Calculated properties

DFT (PBEsol) run on Fe2MnSn3 (space group Cmmm, orthorhombic) finished: conventional cell volume = 207.4 Å³, number of atoms in the cell = 12, volume per atom = 17.29 Å³
r2SCAN+rVV10 run on Pb4OSe3 (space group Pm-3m) finished: unit cell volume = 213.4 Å³, number of atoms in the cell = 8
DFT (PBE) run on Lu2Sc2AsP3 (space group I4/mmm) finished: unit-cell volume = 328.4 Å³, number of atoms in the cell = 16
DFT-LDA run on ordered HgS0.25Se0.75 (space group Cm, monoclinic) finished: unit cell volume = 434.6 Å³, number of atoms in the cell = 16
DFT (PBEsol) run on BiPd2Sr (space group Pmmn, orthorhombic) finished: unit cell volume = 189.9 Å³, number of formula units Z = 2, volume per atom = 23.74 Å³
DFT (PBEsol) run on Hf2Rh (space group P-3m1) finished: unit cell volume = 107.3 Å³, number of atoms in the cell = 6
RPBE run on Cu2Te (space group I41/amd) finished: cell volume V (12 atoms) = 264.0 Å³
r2SCAN meta-GGA run on NbSiTa (space group P3m1, trigonal) finished: cell volume V (3 atoms) = 52.90 Å³
rigid-ion Morse (force field) run on ordered Sn0.5Ge0.5O2 (space group F222, orthorhombic) finished: volume of the unit cell (24 atoms) = 280.6 Å³, volume per atom = 11.69 Å³
DFT (PBEsol) run on CTi2V (space group P63/mmc, hexagonal) finished: cell volume V = 103.3 Å³, number of formula units Z = 2
DFT (PBE) run on CaOsS3 (space group I4/mcm, tetragonal) finished: cell volume V = 383.5 Å³, number of formula units Z = 4, volume per atom = 19.18 Å³
PET-MAD-S 1.6 (machine-learned potential) run on HfNb2N3 (space group P-6m2) finished: cell volume V = 131.2 Å³, number of formula units Z = 2